Simulation summary

Compound, Symmetry, System, Functional, Mean atomic volume [Å^3/atom]
orthorhombic Nb11Os intermetallic, "Immm, No. 71", P = 12 GPa, DFT (PBEsol), 16.2
Sr5Pb4, Pnma, -, DFT (r2SCAN), 37.6
Zr3Os2Cd2, I4/mmm, -, DFT (PBEsol), 18.8
orthorhombic manganese boride Mn4B3, "Pnma, No. 62", -, DFT (r2SCAN), 8.9
rhombohedral GaBP2, "R3m, No. 160", -, DFT (r2SCAN), 15.8
cubic HfNb2 intermetallic, "Fd-3m, No. 227", -, DFT (r2SCAN), 19.8
Nb2Ta5, R-3m, -, optPBE-vdW, 18.3
monoclinic Cu2SnSe2S, "Cc, No. 9", -, hybrid DFT (HSE06), 22.5
tetragonal lead magnesium sulfide Pb3MgS4, "P4/mmm, No. 123", -, hybrid DFT (HSE06), 24.8
tetragonal Cd2OTe, "I-42d, No. 122", +3% biaxial strain parallel to (001), PET-OMat-S (machine-learned potential), 24.9
rhombohedral ordered In0.4Ga0.2Al0.4Sb, "R3m, No. 160", -, AM05, 31.5
YZnAsS, R3m, -, HSE06+D3, 22.4
tetragonal lanthanum copper gallium germanide LaCu2GaGe, "P4/nmm, No. 129", -, DFT (r2SCAN), 18.1
orthorhombic thallium copper tin telluride Tl2Cu2SnTe4, "Fmm2, No. 42", -, DFT (r2SCAN), 29.2
rhombohedral cesium lanthanum zirconium selenide Cs3La3ZrSe8, "R-3m, No. 166", -, r2SCAN+rVV10, 36.3
hexagonal MnAl3 intermetallic, "P6_3/mmc, No. 194", -, DFT (r2SCAN), 15.4